Computed values

Compound & Symmetry & Theory & Total magnetic moment allowing for noncollinear order [μB per formula unit] \\
\hline
hexagonal HfMnN$_2$ & #186 & r2SCAN, by a search for non-collinear orders & 0.00 \\